Computed values

When Y8Ge3PSe4 (space group #166) is calculated with DFT-r2SCAN, the ρλ figure of merit along the worst transport axis is 45.6 ×10⁻¹⁶ Ω m². We ran DFT-r2SCAN on ZrNi2B2 (space group #36) and found that its ρλ figure of merit along the worst transport axis is 14.9 ×10⁻¹⁶ Ω m². We ran DFT-r2SCAN on Sc4O (space group #64) and found that its ρλ figure of merit along the worst transport axis is 37.0 ×10⁻¹⁶ Ω m² and its transport spin polarization is -27 %. We ran DFT-r2SCAN on Ba2CaBiO6 (space group R-3) and found that its ρλ figure of merit along the worst transport axis is 54.0 ×10⁻¹⁶ Ω m² and its transport spin polarization is -100 %.